Calculated properties

formula & symmetry & case & theory & remark & result \\
\hline
SbB$_{3}$P$_{2}$As$_{2}$ & P3m1 & on the lattice of AlB3P2As2 & GFN1-xTB (tight binding) & - & lowest ω$_{opt}$(Γ) (< 0 if imaginary) -80.09 cm-1 \\
Ba2MgF6 & P-3m1 & - & r²SCAN & - & lowest ω$_{opt}$(Γ) (< 0 if imaginary) 36.80 cm-1; relative permittivity ε$_{r}$ (electronic contribution, averaged over directions) 2.455; zero-frequency electronic refractive index (directional average) 1.567; birefringence (n$_{e}$ − n$_{o}$) 0.005 \\
RuVNb & I4mm & - & HSE & - & lowest ω$_{opt}$(Γ) (< 0 if imaginary) 165.2 cm-1 \\
Ga$_{4}$InP$_{2}$As$_{3}$ & R3m & - & PET-MAD-S 1.6 (machine-learned potential) & - & lowest ω$_{opt}$(Γ) (< 0 if imaginary) 42.14 cm-1 \\
Hf2B & R-3m & - & PET-OMAD-S (machine-learned potential) & - & lowest ω$_{opt}$(Γ) (< 0 if imaginary) 28.47 cm-1 \\
Cd$_{6}$PtPdSr$_{2}$ & Amm2 & - & PET-OMAD-S (machine-learned potential) & - & lowest ω$_{opt}$(Γ) (< 0 if imaginary) 42.55 cm-1 \\
RbCsTeSe & P3m1 & - & GGA-PBEsol & - & lowest ω$_{opt}$(Γ) (< 0 if imaginary) 45.63 cm-1 \\
La$_{2}$B$_{3}$C & Imm2 & - & GGA-PBEsol & - & lowest ω$_{opt}$(Γ) (< 0 if imaginary) 98.26 cm-1 \\
CoYLa & Immm & - & HSE & - & lowest ω$_{opt}$(Γ) (< 0 if imaginary) 53.59 cm-1 \\
Nb$_{2}$ZrTe$_{6}$ & P$\bar{3}$1m & on the lattice of ZrTi2Te6 & rVV10 & - & lowest ω$_{opt}$(Γ) (< 0 if imaginary) 60.90 cm-1 \\
YTeBr & Pmmn & +1% biaxial strain in the (001) plane & r2SCAN+D3(BJ) & - & lowest ω$_{opt}$(Γ) (< 0 if imaginary) 50.72 cm-1 \\
WPtSrO$_{6}$ & P312 & - & GGA-PBEsol & - & lowest ω$_{opt}$(Γ) (< 0 if imaginary) 98.41 cm-1; relative permittivity ε$_{r}$ (electronic contribution, averaged over directions) 5.261; zero-frequency electronic refractive index (directional average) 2.294 \\
SbAsN6 & R3 & +1.5% uniaxial strain along [11-20] & r²SCAN & - & lowest ω$_{opt}$(Γ) (< 0 if imaginary) 129.0 cm-1 \\
Na$_{2}$BeI$_{3}$Br & Cm & - & SevenNet-l3i5 (machine-learned potential) & - & lowest ω$_{opt}$(Γ) (< 0 if imaginary) 19.06 cm-1 \\
PdSe$_{2}$Br$_{2}$Cl$_{4}$ & P$\bar{1}$ & at 4 GPa & rVV10 & - & lowest ω$_{opt}$(Γ) (< 0 if imaginary) 50.64 cm-1 \\
Ni$_{2}$HfSi$_{2}$ & I4/mmm & - & HSEsol & - & lowest ω$_{opt}$(Γ) (< 0 if imaginary) 146.6 cm-1 \\
ZnC$_{4}$H$_{4}$Se$_{4}$ & C2 & - & GGA-PBEsol & - & lowest ω$_{opt}$(Γ) (< 0 if imaginary) 35.55 cm-1; relative permittivity ε$_{r}$ (electronic contribution, averaged over directions) 4.522; zero-frequency electronic refractive index (directional average) 2.127 \\
TaNb3Mo4 & Pmm2 & - & GGA-PBEsol & - & lowest ω$_{opt}$(Γ) (< 0 if imaginary) 107.1 cm-1; electron-phonon mass enhancement parameter λ 0.732; electron mean free path λ (300 K) 2.165 nm \\
Pd$_{3}$NiCo$_{4}$Si$_{4}$ & I$\bar{4}$2m & - & PET-OMat-S (machine-learned potential) & - & lowest ω$_{opt}$(Γ) (< 0 if imaginary) -53.04 cm-1 \\
Cu$_{3}$Pd & I4/mmm & - & GGA-PBEsol & - & lowest ω$_{opt}$(Γ) (< 0 if imaginary) 153.9 cm-1; phonon-limited in-plane resistivity ρ$_{ab}$ at 300 K 2.282 micro-ohm cm; c-axis resistivity due to electron-phonon scattering at 300 K 1.923 micro-ohm cm; electron-phonon mass enhancement parameter λ 0.098; electron mean free path λ (300 K) 41.40 nm \\
Al$_{3}$P$_{2}$As & I$\bar{4}$m2 & - & MACE-MPA-0 (machine-learned potential) & - & lowest ω$_{opt}$(Γ) (< 0 if imaginary) 116.1 cm-1 \\
ordered Sc$_{0.6}$Al$_{0.4}$N & R$\bar{3}$m & +3% biaxial strain in the (0001) plane & CHGNet 0.3.0+D3(BJ) (machine-learned potential) & - & lowest ω$_{opt}$(Γ) (< 0 if imaginary) 93.94 cm-1 \\
In$_{3}$AuBa & I4mm & +2% biaxial strain in the (110) plane & GGA-PBEsol & - & lowest ω$_{opt}$(Γ) (< 0 if imaginary) 44.65 cm-1 \\
InAgGeSe$_{4}$ & I$\bar{4}$ & +1% uniaxial strain along [001] & GGA-PBEsol & - & lowest ω$_{opt}$(Γ) (< 0 if imaginary) 48.69 cm-1 \\
SnWMoS6 & Cm & +2% uniaxial strain along [010] & MACE-MPA-0+D3(BJ) (machine-learned potential) & - & lowest ω$_{opt}$(Γ) (< 0 if imaginary) 46.44 cm-1 \\
Au$_{2}$RbCsO$_{4}$ & Amm2 & at 3 GPa & SevenNet-0 (machine-learned potential) & - & lowest ω$_{opt}$(Γ) (< 0 if imaginary) 60.52 cm-1 \\
Ag$_{2}$BaBr$_{8}$ & I422 & - & r²SCAN & doubtful: it relaxed to a cell whose proportions differ from the given one's by over 8% & lowest ω$_{opt}$(Γ) (< 0 if imaginary) 30.55 cm-1 \\
InPS$_{3}$Se & P1 & -1.5% uniaxial strain along [001] & GGA-PBEsol & - & lowest ω$_{opt}$(Γ) (< 0 if imaginary) 62.23 cm-1; relative permittivity ε$_{r}$ (electronic contribution, averaged over directions) 6.512; zero-frequency electronic refractive index (directional average) 2.552 \\
GaPd$_{3}$Ba$_{2}$ & Pmm2 & on the lattice of Ba2Au3Ga & MACE-MPA-0 (machine-learned potential) & - & lowest ω$_{opt}$(Γ) (< 0 if imaginary) 39.88 cm-1 \\
CuCa$_{2}$O$_{3}$ & Immm & - & PET-MAD-S 1.6 (machine-learned potential) & - & lowest ω$_{opt}$(Γ) (< 0 if imaginary) 167.2 cm-1 \\
3R-CuLaO$_{2}$ & - & +2.4% biaxial strain in the (0001) plane, other dimensions held & GGA-PBEsol & - & lowest ω$_{opt}$(Γ) (< 0 if imaginary) 108.1 cm-1 \\
layered NbLiO$_{2}$ & - & +1% biaxial strain in the (10-10) plane & r²SCAN & - & lowest ω$_{opt}$(Γ) (< 0 if imaginary) 65.58 cm-1; relative permittivity ε$_{r}$ (electronic contribution, averaged over directions) 8.250; zero-frequency electronic refractive index (directional average) 2.872 \\